DFT results

Calculations on Na2Cr2TiS6 (C2/m) with DFT-r2SCAN yield a hole eff. mass (b direction) of 0.61 m_0, a hole effective mass along the a axis of 0.96 m_0 and an out-of-plane hole effective mass (⊥ ab) of 33 m_0. Calculations on rhombohedral CdGa4Sb4Te (R3m) with DFT-r2SCAN yield a net magnetization of 0.00 μ_B/atom. With r2SCAN+U, we obtain for KUBr5 (C2/c) a Bader volume averaged over K sites of 23.3 Å^3, a Bader volume averaged over U sites of 20.4 Å^3 and a Bader volume averaged over Br sites of 42.9 Å^3. Calculations on rhombohedral Mn5CoNi (R3m) (ε_biax = +1% in the (0001) plane) with DFT (LDA) yield a calculated band-gap energy of 0.00 eV.